Formula & Symmetry & Case & Theory & Remark & Result \\
\hline
anti-ThCr2Si2-type Er2BiO2 & I4/mmm & - & r2SCAN meta-GGA & - & ⟨V_Bader⟩(Er) 14.7 Å3; ⟨V_Bader⟩(Bi) 42.9 Å3; ⟨V_Bader⟩(O) 12.6 Å3 \\
triclinic GeInNi2O6 & P1, #1 & - & r2SCAN+U shifted to the HSE06 gap & - & calculated absorption onset relative to the band gap 0.06 eV; direct-transition absorption onset at α = 10 × 10⁴ cm⁻¹ 2.16 eV; direct contribution to the absorption coefficient at 589 nm 0.00 per μm; ideal solar cell efficiency η (thickness L = 0.5 μm, direct absorption) 19.6 % \\
NdRuSi2 & P21/m & - & r2SCAN meta-GGA & - & shear modulus of elasticity 66.8 GPa; modulus of elasticity 172 GPa; Poisson ratio (ν) 0.29; calculated density 6.77 g/cm3; bulk modulus under hydrostatic loading 133 GPa; A^U 0.71 \\
scheelite-type calcium molybdate & I41/a, #88 & C_O, defect formation energy minimized over growth conditions & r2SCAN with HSE06 band edges & further charges may be stable & formation energy for E_F in the middle of the band gap 3.63 eV \\
NiSb/Ge(111) & - & - & r2SCAN with HSE06 band edges & this method failed its lab check & Schottky barrier height for electrons 0.63 eV; Schottky barrier height for holes 0.03 eV \\
hexagonal Au3BaGa2 & P6/mmm, #191 & - & MACE-MPA-0 (machine-learned potential) & - & lowest Γ-point phonon frequency excluding acoustic modes (imaginary reported as negative) 34.19 1/cm \\
tetragonal AuMoZr6 & I4/mmm, #139 & - & r2SCAN meta-GGA & - & calculated band gap with SOC 0.00 eV \\
triclinic C18H34CoN4O14 & P-1, #2 & - & r2SCAN+rVV10 & - & m(Co) 2.58 μB \\
In5GaS8 & I-4 & - & r2SCAN meta-GGA & - & phonon cutoff frequency 329 1/cm; average phonon wavenumber 165 1/cm; first-moment Debye temperature 317 K; largest phonon band gap 12 1/cm; phonon zero-point energy E_ZP 30.7 meV atom⁻¹; specific heat at constant volume at 298 K 0.363 J/(g K) \\
B1 calcium oxide & - & electrons & HSE06+SOC & - & thermopower S with 1e+18 carriers/cm³ at 900 K -668 μV/K; thermopower S with 1e+19 carriers/cm³ at 900 K -470 μV/K; thermopower S with 1e+20 carriers/cm³ at 900 K -275 μV/K; thermopower S with 1e+21 carriers/cm³ at 900 K -107 μV/K \\
hexagonal barium cobaltite & - & - & r2SCAN+U & - & principal EFG component V_zz at the Ba site 11.7 ×10²¹ V/m²; Ba quadrupolar asymmetry parameter η_Q 0.21; magnitude of the Ba quadrupole coupling constant 67.0 MHz; highest-frequency Ba NQR line 33.7 MHz; principal EFG component V_zz at the Co site -12.7 ×10²¹ V/m²; Co quadrupolar asymmetry parameter η_Q 0.94 \\
trigonal CrO6PbTc & P312, #149 & - & HSE06 hybrid DFT & - & calculated minimum direct band gap 0.79 eV \\